Computed values

Q: What does r2SCAN give for Ir2Si3 [P63/mmc]?
A: The mean Bader effective charge Q_B of Ir is -1.92 e and the mean Bader effective charge Q_B of Si is 1.28 e.

Q: What does r2SCAN give for Pd5ZnIn4 [P4/mmm]?
A: The mean Bader effective charge Q_B of Pd is -0.59 e, the mean Bader effective charge Q_B of Zn is 0.46 e and the mean Bader effective charge Q_B of In is 0.62 e.

Q: What does r2SCAN give for HoVB4 [Pbam]?
A: The mean Bader effective charge Q_B of Ho is 1.65 e, the mean Bader effective charge Q_B of V is 1.14 e and the mean Bader effective charge Q_B of B is -0.70 e.

Task: estimate the r2SCAN result for SrPdIn3 [Pnma].
Answer: mean Bader effective charge Q_B of Sr 1.33 e, mean Bader effective charge Q_B of Pd -0.99 e and mean Bader effective charge Q_B of In -0.11 e

Task: estimate the r2SCAN+U+rVV10 result for CuFeI2Br2 [P1].
Answer: mean Bader effective charge Q_B of Cu 0.52 e, mean Bader effective charge Q_B of Fe 1.24 e, mean Bader effective charge Q_B of I -0.36 e and mean Bader effective charge Q_B of Br -0.52 e

Q: What does r2SCAN give for ZrPd8In2 [C2/m]?
A: The mean Bader effective charge Q_B of Zr is 1.83 e, the mean Bader effective charge Q_B of Pd is -0.41 e and the mean Bader effective charge Q_B of In is 0.73 e.

Task: estimate the r2SCAN result for Zr3RuGa3Ge2 [P-62m].
Answer: mean Bader effective charge Q_B of Zr 1.44 e, mean Bader effective charge Q_B of Ru -1.27 e, mean Bader effective charge Q_B of Ga -0.05 e and mean Bader effective charge Q_B of Ge -1.46 e

Task: estimate the r2SCAN+rVV10 result for TiSeO3F2 [P21/c].
Answer: mean Bader effective charge Q_B of Ti 2.46 e, mean Bader effective charge Q_B of Se 2.23 e, mean Bader effective charge Q_B of O -1.10 e and mean Bader effective charge Q_B of F -0.70 e